We ran r2SCAN+rVV10 with HSE06 band edges on P42/mnm SnO2(110) on I4/mmm Ca4Bi2O(001), fit 2 and found that its valence band offset (SnO2 relative to Ca4Bi2O) is -3.89 eV and its conduction band offset (SnO2 relative to Ca4Bi2O) is -1.96 eV.

We ran r2SCAN+rVV10 with HSE06 band edges on I41/amd ScVO4(101) on I41/a BaAu2O4(112) and found that its valence band offset (ScVO4 relative to BaAu2O4) is -0.97 eV and its conduction band offset (ScVO4 relative to BaAu2O4) is 0.17 eV.

When the monoclinic Ga4GeO8(001)/cubic InP(100) interface, fit 2 is calculated with r2SCAN+rVV10 with HSE06 band edges, the valence band offset (Ga4GeO8 relative to InP) is -3.91 eV and the conduction band offset (Ga4GeO8 relative to InP) is -1.04 eV.

When the cubic BaO(100)/cubic KZnF3(110) interface, fit 2 is calculated with r2SCAN+rVV10 with HSE06 band edges, the valence band offset (BaO relative to KZnF3) is 4.53 eV and the conduction band offset (BaO relative to KZnF3) is 1.38 eV.

We ran r2SCAN+rVV10 with HSE06 band edges on the β-TeO3(0001)/hexagonal BN(0001) interface and found that its valence band offset (TeO3 relative to BN) is -2.39 eV and its conduction band offset (TeO3 relative to BN) is -4.76 eV.

We ran r2SCAN+rVV10 with HSE06 band edges on Pnma TcP3(100) on R-3c LaAlO3(0001) and found that its valence band offset (TcP3 relative to LaAlO3) is 3.06 eV and its conduction band offset (TcP3 relative to LaAlO3) is -1.23 eV.

When the cubic Y3Al5O12(110)/cubic BaSnO3(110) interface is calculated with r2SCAN+rVV10 with HSE06 band edges, the valence band offset (Y3Al5O12 relative to BaSnO3) is -0.179 eV and the conduction band offset (Y3Al5O12 relative to BaSnO3) is 3.48 eV.

When P213 RuSi(110) on F-43m YPtSb(110) is calculated with r2SCAN+rVV10 with HSE06 band edges, the valence band offset (RuSi relative to YPtSb) is -0.0869 eV and the conduction band offset (RuSi relative to YPtSb) is -0.0330 eV.